Simulation summary

1. orthorhombic LiSc3Al3Si2 (Amm2): DFT (PBE) crystal density 2.91 g/cm3, cohesive energy per atom 4.22 eV atom⁻¹, DOS at the Fermi level 0.64 per eV per atom
2. LiCuAuSn (P-3m1): r2SCAN meta-GGA crystal density 9.45 g/cm3, formation energy ΔE_cp relative to the most competing phases 50 meV per atom, cohesive energy per atom 3.31 eV atom⁻¹, DOS at the Fermi level 0.21 per eV per atom
3. Cu3Co3O8 (P-4m2): r2SCAN+U crystal density 6.08 g/cm3, formation energy ΔE_cp relative to the most competing phases 32 meV per atom, DOS at the Fermi level 0.12 per eV per atom
4. tetragonal CsMg2F5 (I4_1md): DFT (PBE) crystal density 3.20 g/cm3, formation energy ΔE_cp relative to the most competing phases 59 meV per atom, cohesive energy per atom 4.46 eV atom⁻¹
5. rhombohedral KNaAg3F5 (R3m): r2SCAN+U crystal density 5.40 g/cm3
6. LuAlO3 (P63/mmc): r2SCAN meta-GGA crystal density 7.35 g/cm3, formation energy ΔE_cp relative to the most competing phases 83 meV per atom, cohesive energy per atom 6.82 eV atom⁻¹ [experimental value: LuAlO3 (perovskite, Pnma): density 8.3 g/cm³ (single crystal, Ce-activated)]
7. orthorhombic TiGe2O6 (Pmn2_1): r2SCAN meta-GGA crystal density 5.51 g/cm3, formation energy ΔE_cp relative to the most competing phases 9 meV per atom, cohesive energy per atom 5.59 eV atom⁻¹
8. tetragonal Na2CoF6 (P4_2/mnm): r2SCAN+U crystal density 3.16 g/cm3, formation energy ΔE_cp relative to the most competing phases -61 meV per atom